Pt2Y3 (P-3m1, #164) / DFT-r2SCAN / DOS(E_F) (with SOC) 0.48 per eV per atom / cohesive energy with SOC 5.61 eV atom⁻¹
ZrHfCa2O6 (P21/c, #14), at T = 600 K / DFT-r2SCAN / lattice thermal conductivity (k_L) 2.5 W/m-K / lattice contribution to thermal conductivity in the isotopically pure limit 2.5 W/m-K / lattice contribution to the thermal conductivity with 100 nm grains 2.2 W/m-K / thermal diffusivity due to phonons 0.82 mm²/s / ρc_v 3.04 MJ/(m³ K) / anharmonic linewidth/frequency (heat-capacity-weighted, %) 6.1
NpLi8S6 (R-3, #148) / r2SCAN shifted to the HSE06 gap / RI (long-wavelength limit) 2.09 / optical dielectric constant 4.35 / RI at 589 nm 2.16 / long-wavelength birefringence 0.026 / birefringence Δn at 589 nm 0.032 / Abbe coefficient 18
NdP5 (P21/m, #11), (001) face, film thickness 10.4 Å / N12 (remark: doubtful: the result may owe much to the strain of another method's geometry) / electron work function 4.38 eV
SnLa4Ge (P21/m, #11) / DFT-r2SCAN / E_form -0.70 eV atom⁻¹
MgCaSrBa (Pmm2, #25), (3,3) superlattice / DFT-PBEsol / E_form -0.02 eV atom⁻¹
VZrB2 (Amm2, #38) / DFT-r2SCAN / number of 4d electrons per zirconium atom in filled states 3.0 / band center ε_4d − E_F of occupied Zr states -2.48 eV / number of 3d electrons per vanadium atom in filled states 3.8 / band center ε_3d − E_F of occupied V states -1.76 eV / number of 2p electrons per boron atom in filled states 2.6 / band center ε_2p − E_F of occupied B states -3.79 eV
VOF (Pnma, #62) / r2SCAN+U / J_s 0.78 T
C12H12Br2CdN4O6 (Fdd2) / r2SCAN+rVV10 / Pugh's ratio B/G 2.81 / speed of longitudinal sound waves 3.11 km s⁻¹ / speed of sound (transverse waves) 1.53 km s⁻¹ / Debye sound velocity v_D 1.72 km s⁻¹ / T_Debye 226 K / amorphous limit of the lattice thermal conductivity 0.67 W/m-K
YCu5Al (Pnma) / DFT-r2SCAN / number of 4d electrons per yttrium atom in filled states 2.4 / band center ε_4d − E_F of occupied Y states -2.82 eV / number of 3d electrons per copper atom in filled states 9.7 / band center ε_3d − E_F of occupied Cu states -3.25 eV / number of 3p electrons per aluminum atom in filled states 2.8 / band center ε_3p − E_F of occupied Al states -3.03 eV
theta-Al2O3, Hf_Al-N_O associate / DFT-HSE06 (remark: the host may rearrange around Hf_Al–N_O(+3)) / (+3/+2) thermodynamic transition level above the valence band edge 0.07 eV / (+3/+2) thermodynamic transition level below the conduction band edge 6.50 eV
C4H6Cl4Cu4N4 (P21/c, #14) / r2SCAN with spin–orbit coupling / spin splitting ΔE_VB 0.00 meV / k-linear spin-splitting coefficient of the valence band 0.00 eV Å / conduction-band spin splitting 0.00 meV / spin-splitting coefficient α for conduction electrons 0.00 eV Å
Co2RbP2 (I4/mmm, #139) / BLYP / lowest ω_opt(Γ) (< 0 if imaginary) 69.18 cm^-1
ZrAsP (P4/nmm, #129) / DFT-r2SCAN / mean net atomic charge of Zr from Bader analysis 1.73 e / mean net atomic charge of As from Bader analysis -1.06 e / mean net atomic charge of P from Bader analysis -0.67 e
Ga4Ir5Sc (P4/mmm, #123) / DFT-r2SCAN / bulk modulus K 228 GPa
K4Ag3Cl10 (I4/mmm) / r2SCAN+rVV10 / Im ε_inter at ħω = 0.5 eV 25 / Im ε_inter at ħω = 0.75 eV 18 / Im ε_inter at ħω = 1 eV 2.6 / Im ε_inter at ħω = 1.25 eV 2.4 / Im ε_inter at ħω = 1.5 eV 1.4 / Im ε_inter at ħω = 2 eV 0.86